DFT results

PBEsol predicts that Sc3Ag3VTe8 [#166] (at 6 gigapascals) has a density of states N(E) averaged over approximately EF ± 0.4 eV of 0.393 states/eV per atom, a spin polarization near EF of 43.35 % and a maximum local spin moment of 1.789 μ_B.
PBEsol predicts that CuAu3Ag2In4Sn2 [#5] (remark: doubtful: a label or description may not fit the structure that was computed) has a density of states N(E) averaged over approximately EF ± 0.4 eV of 0.396 states/eV per atom and a ΔE relative to the Fmm2 configuration of 0.710 meV atom⁻¹.